- tetragonal CuZn2AlS4 in I-42m: DFT (r2SCAN) max. k_t² 0.3 %, piezoelectric charge coefficient d_33 along the direction of its maximum 1.7 pC/N, e_33,max 0.17 C/m2, max. clamped-film piezoelectric constant e31,f 0.16 C/m2, largest g_33 over all crystal orientations 23.1 mV m/N, largest ratio of the squared effective piezoelectric coefficient e31,f to the absolute permittivity 0.4 GPa
- tetragonal Au4MnTe4 in I-42m: DFT-LDA net spin moment 0.4 μB per atom
- trigonal Ba2LaAs2Cl(01-11) in P-3m1: DFT (r2SCAN) surface energy 0.5 J m⁻²
- triclinic C16H20NiO10 in P-1: r2SCAN+rVV10 electron effective mass at 12° from the b axis 0.93 m_e, CB effective mass m_e* at 14° from the a* direction 1.3 m_e
- orthorhombic Sc2SSe2 in Immm: PET-OMAD-S (machine-learned potential) (remark: without LO-TO splitting) highest phonon wavenumber at q = 0 (without LO–TO splitting) 292 1/cm
- tetragonal CaIrGa5 in P4/mmm: DFT (r2SCAN) average Bader volume per Ca atom 12.5 Å^3, average Bader volume per Ir atom 23.1 Å^3, average Bader volume per Ga atom 18.4 Å^3
- CdGaPS in Pca21: DFT (r2SCAN) crystal density 4.51 g/cc, energy relative to competing phases 29 meV atom⁻¹, cohesive energy 3.20 eV atom⁻¹
- rhombohedral EuSc(BO3)2 in R-3: DFT (r2SCAN) ab-plane hole mass 2.2 m_e, m*_h,∥c 3.1 m_e
- tetragonal Rb2NpF8 in I4/mmm: r2SCAN+U saturation magnetisation μ_0M_s 0.048 T
- orthorhombic ZrI2Cl in Amm2: r2SCAN+rVV10 hole effective mass along the a axis 0.11 m_e, m*_h,∥c 8.2 m_e, hole effective mass along the b axis 19 m_e
- CuAu3Zn4 in R-3m: DFT (r2SCAN) ratio of absorption cross-section to particle volume for a small sphere suspended in water at wavelengths of 400 to 700 nm 19 μm²/μm³, ratio of absorption cross-section to particle volume for a small sphere suspended in water at wavelengths of 700 to 1350 nm 0.98 μm²/μm³
- orthorhombic Rh2Al in Cmcm: DFT (r2SCAN) (remark: metallic, and in good metals electrons carry most of the heat) Pugh ratio (K/G) 2.69, longitudinal sound velocity 5.95 km/s, transverse wave speed c_T 2.97 km/s, mean sound velocity v_m 3.33 km/s, Θ_D 416 K, minimum lattice thermal conductivity κ_min 1.2 W m⁻¹ K⁻¹
- rhombohedral GaAl3BAs5 in R3m, -1.5% biaxial strain in the (0001) plane: hybrid DFT (HSE06) wavenumber of the lowest-lying optical phonon at the Brillouin zone centre (negative if imaginary) 49.77 1/cm
- orthorhombic V4P3S in Pmm2: DFT (r2SCAN) crystal density 4.82 g/cc, cohesive energy 4.95 eV atom⁻¹, DOS at the Fermi level 0.288 per eV per atom
- cubic TaRhCoCu in F-43m: DFT (PBEsol) N(E) within ~0.2 eV of E_F 0.300 states/eV per atom, average Fermi velocity 4.136 10⁵ m/s, G_H 52.35 GPa, VRH-averaged elastic modulus E 146.7 GPa, stiffness matrix element C11 260.6 GPa, stiffness matrix element C12 238.7 GPa
- monoclinic Rb2Ce2CdSe6 in C2/m: r2SCAN+rVV10 main component V_zz of the EFG tensor at Cd -2.26 ×10²¹ V/m², η of the EFG at Cd 0.66
- tetragonal AcOAt in P4/nmm: r2SCAN+rVV10 computed smallest direct band-gap energy E_g,dir 3.77 eV, computed SOC-corrected band gap 2.90 eV, computed minimum direct band gap with spin-orbit coupling 2.90 eV
- triclinic C11H14N2OS in P-1: hybrid DFT (HSE06) computed smallest direct band-gap energy E_g,dir 4.15 eV, computed SOC-corrected band gap 4.12 eV
- orthorhombic Sr2CaWN4 in Pmn21: DFT (r2SCAN) electron–LO-phonon coupling constant α_e 2.42, electron polaron stabilization energy 136 meV, polaron mass for electrons 2.6 m_e, hole Fröhlich coupling constant 2.58, hole-polaron binding energy E_b 144 meV, h⁺ polaron eff. mass 2.9 m_e
- Hf2ZrIr9 in P4/mmm: DFT (r2SCAN) N(E_F) with SOC 0.69 per eV per atom, atomization energy per atom with SOC 7.09 eV atom⁻¹
- monoclinic SrRh2Bi2(010) in P21/m, 9.5 Å film: DFT (r2SCAN) ⟨d_NN⟩ 2.750 Å, film thickness t from the outermost nuclear positions 7.664 Å, shortest interatomic distance 2.604 Å
- hexagonal YSc2Ga6 in P6/mmm: DFT (r2SCAN) λ at the reflectance dip 620 nm, reflectance R(λ_dip) 50 %
- rhombohedral Ba2CoAl in R3m: DFT (PBEsol) wavenumber of the lowest-lying optical phonon at the Brillouin zone centre (negative if imaginary) 39.21 1/cm
- BaMg3Ga2 in Immm: DFT (r2SCAN) density of states at the Fermi level 0.35 per eV per atom